{"compound": "AgIn3Sb2Te2", "space_group": "P-4m2", "method": "HSE06+D3", "cell volume (Z = 1) [Å³]": 263.0, "volume per atom [Å³]": 32.88}
{"compound": "intermetallic YTiAl", "space_group": "P4/nmm", "method": "r2SCAN+SOC", "volume of the unit cell (Z = 2) [Å³]": 136.5, "volume per atom [Å³]": 22.75}
{"compound": "strontium mercury germanide SrHg4Ge3", "space_group": "P4/mmm", "method": "MACE-MPA-0 (machine-learned potential)", "conventional cell volume [Å³]": 204.8, "number of formula units Z": 1}
{"compound": "Fe8Pt", "space_group": "I4/mmm", "method": "DFT (r2SCAN)", "unit-cell volume [Å³]": 220.3, "number of formula units Z": 2}
{"compound": "LaSiO", "space_group": "R-3m", "method": "PBEsol+D3", "conventional cell volume (hexagonal axes, 18 atoms) [Å³]": 350.6}
{"compound": "titanium tungsten nitride Ti4WN5", "space_group": "I4/mmm", "method": "MACE-MPA-0 (machine-learned potential)", "unit-cell volume [Å³]": 193.7, "number of formula units Z": 2}
{"compound": "SiS2 (silicon disulfide)", "space_group": "Pa-3", "method": "DFT (LDA)", "unit cell volume (Z = 4) [Å³]": 181.3}
{"compound": "tungsten aluminum indium oxide W2AlInO8", "space_group": "P-3m1", "method": "DFT (r2SCAN)", "volume of the conventional unit cell [Å³]": 209.0, "number of atoms in the cell": 12, "volume per atom [Å³]": 17.42}
{"compound": "hafnium aluminum phosphide Hf4AlP", "space_group": "I422", "method": "DFT (r2SCAN)", "unit cell volume (Z = 2) [Å³]": 225.0}
{"compound": "cubic perovskite strontium stannate", "method": "vdW-DF-C09", "conventional cell volume [Å³]": 68.70, "number of atoms in the cell": 5}
{"compound": "Sr2SiS4", "space_group": "P21", "method": "r2SCAN+rVV10", "volume of the conventional unit cell [Å³]": 338.1, "number of formula units Z": 2}
{"compound": "intermetallic MgSnBi2", "space_group": "I-42d", "method": "DFT-PBEsol", "unit-cell volume [Å³]": 596.6, "number of formula units Z": 4, "volume per atom [Å³]": 37.29}
{"compound": "SnCSi6", "space_group": "R3m", "method": "DFT-PBEsol", "cell volume V (hexagonal axes, Z = 3) [Å³]": 446.9}
{"compound": "intermetallic PtAu3", "space_group": "P-6m2", "method": "DFT-PBEsol", "volume of the conventional unit cell [Å³]": 65.89, "number of atoms in the cell": 4, "volume per atom [Å³]": 16.47}
{"compound": "SiGe2S6", "space_group": "C2", "method": "PET-OMAD-S+D3(BJ) (machine-learned potential)", "cell volume (18 atoms) [Å³]": 374.0}
{"compound": "Li2MgSi2O6", "space_group": "R-3", "method": "DFT-PBE", "unit cell volume (hexagonal axes, Z = 3) [Å³]": 349.1}
{"compound": "BaGeSe2", "space_group": "P1", "method": "r2SCAN+rVV10", "unit cell volume (8 atoms) [Å³]": 233.4}
{"compound": "chalcopyrite zinc tin nitride", "space_group": "I-42d", "method": "DFT (r2SCAN)", "cell volume [Å³]": 215.6, "number of atoms in the cell": 16, "volume per atom [Å³]": 13.48}
{"compound": "potassium cobalt iodide KCoI4", "space_group": "P4/nbm", "method": "r2SCAN+rVV10", "conventional cell volume (Z = 2) [Å³]": 480.8}
{"compound": "intermetallic NaAg2", "space_group": "Fd-3m", "method": "DFT (r2SCAN)", "unit-cell volume [Å³]": 496.3, "number of formula units Z": 8}
{"compound": "intermetallic Ce2Cu2Cd", "space_group": "Immm", "method": "PET-OMat-S (machine-learned potential)", "unit-cell volume [Å³]": 217.3, "number of formula units Z": 2}
{"compound": "Cr21Fe2C6", "space_group": "Fm-3m", "method": "DFT (r2SCAN)", "volume of the unit cell [Å³]": 1177, "number of formula units Z": 4, "volume per atom [Å³]": 10.15}
{"compound": "intermetallic TaMo7", "space_group": "P4/mmm", "method": "DFT (r2SCAN)", "conventional cell volume (Z = 1) [Å³]": 127.1}
{"compound": "cesium lithium cobalt fluoride Cs2LiCoF6", "space_group": "P-3m1", "method": "PBE+U", "unit cell volume [Å³]": 179.0, "number of formula units Z": 1}